Simulation summary

crystal	space group	theory	result
Li2AgScF6	R3	r2SCAN shifted to the HSE06 gap	n(0) 1.53; electronic contribution to the dielectric constant 2.33; n(589 nm) 1.54; birefringence Δn at long wavelengths 0.006; birefringence Δn at 589 nm 0.007; Abbe value 69
Ag (111)/OsB₂ (110) (ruthenium diboride structure) interface	-	r2SCAN+rVV10	ideal work of separation 2.43 J m⁻²; W_adh (upper limit 2 × metal surface energy) 2.43 J m⁻²; contact angle θ 16 °; interface spacing 2.06 Å
orthorhombic Sn₂InRh	Cmcm	r2SCAN	N(EF) including spin-orbit coupling 0.36 per eV per atom
tetragonal PdRu₂Hf₃	P4/mmm	r2SCAN	cell volume per atom 17.3 Å³/atom